Calculations on TiTaGe in Pmmn with LDA yield a density of states within about 0.2 eV of the Fermi level of 0.680 states/eV per atom.
Calculations on NaH<sub>6</sub>TeO<sub>6</sub>F in #146 with r2SCAN+rVV10 yield a mean phonon frequency (Na) of 188 cm-1, a mean phonon frequency (H) of 1614 cm-1, a mean phonon frequency (Te) of 242 cm-1, a mean phonon frequency (O) of 463 cm-1 and a mean phonon frequency (F) of 239 cm-1.